Crystal; Space group; Theory; Shortest distance from Mn to its first shell of neighbours [Å]; Longest distance from Mn to its first shell of neighbours [Å]
Fe2Mn; C2/m, no. 12; PBEsol; 2.441; 2.457